Computed values

We ran r2SCAN on ilmenite-type ZnSiO3 (R-3) and found that its magnetic moment is 0.0 μB/atom. When Ag<sub>2</sub>CdSiSe<sub>3</sub>S (Cm) is calculated with HSE06, the calculated minimum direct energy gap is 1.59 eV and the calculated band gap including spin-orbit coupling is 1.47 eV.